Simulation summary

According to DFT (r2SCAN), the 237Np Mössbauer effect in NaNpO$_6$Ra$_2$ in Fm$\bar{3}$m, No. 225 has a neptunium isomer shift referenced to NpAl$_2$ of -85 mm/s and a Np quadrupole coupling constant of 0.00 mm/s. At the DFT (r2SCAN) level, the 237Np Mössbauer effect in Br$_8$Li$_2$NaNp in P$\bar{1}$, No. 2 shows a neptunium isomer shift referenced to NpAl$_2$ of -16 mm/s. According to DFT (r2SCAN), the 237Np Mössbauer spectrum of CaMgNp2O8 in Cmmm has a neptunium isomer shift referenced to NpAl$_2$ of -56 mm/s. According to DFT (r2SCAN), the 237Np Mössbauer spectrum of PbCd2NpO6 in R3 has a neptunium isomer shift referenced to NpAl$_2$ of -59 mm/s. According to r2SCAN+rVV10, the 237Np Mössbauer effect in Np$_2$Rb$_3$Se$_6$Tl in C2/m, No. 12 has a neptunium isomer shift referenced to NpAl$_2$ of 1 mm/s. At the r2SCAN+rVV10 level, the 237Np Mössbauer effect in AuI$_6$Np in C2/m, No. 12 shows a neptunium isomer shift referenced to NpAl$_2$ of 3 mm/s. At the DFT (r2SCAN) level, the 237Np Mössbauer effect in AuNpO$_8$Sc$_2$ in C2/m, No. 12 shows a neptunium isomer shift referenced to NpAl$_2$ of -81 mm/s. At the r2SCAN+rVV10 level, the 237Np Mössbauer effect in K$_2$NpS$_4$Tl in P2/m, No. 10 shows a neptunium isomer shift referenced to NpAl$_2$ of -12 mm/s. At the DFT (r2SCAN) level, the 237Np Mössbauer spectrum of Sr2NpO4 in Pbam shows a neptunium isomer shift referenced to NpAl$_2$ of -7 mm/s. According to DFT (r2SCAN), the 237Np Mössbauer spectrum of KPb2NpO6 in C2/m has a neptunium isomer shift referenced to NpAl$_2$ of -81 mm/s, a Np quadrupole coupling constant of 175.39 mm/s, a main component V$_{zz}$ of the EFG tensor at Np of 89.6 ×10²¹ V/m² and a η$_Q$(Np) of 0.53.